Y6P3SeS2 (C2/m) by r2SCAN meta-GGA → unit-cell volume (Z = 2) 541.0 Å³
O2Sn (P3121) by rSCAN → unit cell volume 149.4 Å³, number of atoms in the cell 9
PTi3 (Pm-3n) by r²SCAN+SOC → unit cell volume (8 atoms) 117.9 Å³
Ir2P (Fm-3m) by PET-OMAD-S (machine-learned potential) → cell volume 169.6 Å³, number of atoms in the cell 12
Ge5SiTa3 (C2) by DFT (PBEsol) → cell volume V (18 atoms) 280.0 Å³
CdO2Zn (P3m1) by MACE-MPA-0 (machine-learned potential) → unit cell volume (4 atoms) 58.34 Å³
CaHfO6PbTi (Pm) by SevenNet-0+D3(BJ) (machine-learned potential) → volume of the conventional unit cell (Z = 1) 132.4 Å³
C3NbTaV (P4mm) by DFT (PBEsol) → unit cell volume (Z = 2) 124.1 Å³
BiCs2Sb2Tl (R3m) by r²SCAN+rVV10 → unit cell volume (hexagonal axes, 54 atoms) 2088 Å³
Rb2AgMoF6 (Fm-3m) by r²SCAN+U → volume of the unit cell 700.4 Å³, number of atoms in the cell 40
CuY (Pm-3m) by DFT-LDA → volume of the unit cell (2 atoms) 38.88 Å³
C3NTi4 (Cmmm) by DFT-LDA → cell volume (Z = 2) 152.7 Å³, volume per atom 9.545 Å³
CoN3Ra3 (P63/m) by r2SCAN meta-GGA → volume of the conventional unit cell 349.6 Å³, number of atoms in the cell 14, volume per atom 24.97 Å³
N5V3 (Cmcm) by r2SCAN meta-GGA → unit cell volume 335.6 Å³, number of formula units Z 4
Ba2CaO6Te (I4/m) by DFT (PBE) → volume of the unit cell 306.1 Å³, number of atoms in the cell 20
BCo14Y2 (P42/mnm) by r2SCAN meta-GGA → volume of the unit cell (68 atoms) 846.6 Å³
BrILu2S2 (Pmm2) by rVV10 → conventional cell volume 181.0 Å³, number of atoms in the cell 6, volume per atom 30.16 Å³
SZr2 (P-3m1) by HSE06 hybrid DFT → unit-cell volume 60.08 Å³, number of atoms in the cell 3, volume per atom 20.03 Å³
Al2Ga2N5Sc (R3m) by DFT (PBE) → unit cell volume (hexagonal axes, 30 atoms) 358.0 Å³
GeSi (Amm2) by GFN1-xTB (tight binding) → conventional cell volume 369.1 Å³, number of formula units Z 8
AlNi2Si (P63/mmc) by r2SCAN meta-GGA → volume of the unit cell 95.92 Å³, number of atoms in the cell 8
GeO8Sn3 (C2/m) by PET-OMat-S (machine-learned potential) → unit cell volume 284.9 Å³, number of formula units Z 2, volume per atom 11.87 Å³
TmZr5 (P-62m) by r2SCAN meta-GGA → volume of the unit cell 145.9 Å³, number of atoms in the cell 6, volume per atom 24.32 Å³
RbF3 (C2/m) by PBE0 → cell volume V 349.3 Å³, number of formula units Z 4
Ca6MgSr (Amm2) by r2SCAN meta-GGA → conventional cell volume 668.6 Å³, number of formula units Z 2, volume per atom 41.79 Å³
Ga2MgSe4 (P-42m) by DFT-LDA → conventional cell volume 168.4 Å³, number of atoms in the cell 7
GaIr4La2Sn3 (P-4m2) by r2SCAN meta-GGA → unit cell volume (Z = 1) 212.5 Å³
Cl2CuFV (C2/m) by BLYP → unit cell volume 194.8 Å³, number of atoms in the cell 10
Sr2AuO2I (R-3m) by DFT (PBEsol) → cell volume (hexagonal axes, 18 atoms) 433.8 Å³, volume per atom 24.10 Å³
Sr4CaSi2Sb (I4/mcm) by r2SCAN meta-GGA → unit cell volume (32 atoms) 1035 Å³, volume per atom 32.34 Å³
Ho4Os7Si6 (Im-3m) by r2SCAN meta-GGA → cell volume V (34 atoms) 551.5 Å³, volume per atom 16.22 Å³
Al4Sr (I4/mmm) by MACE-MPA-0 (machine-learned potential) → unit cell volume 220.7 Å³, number of atoms in the cell 10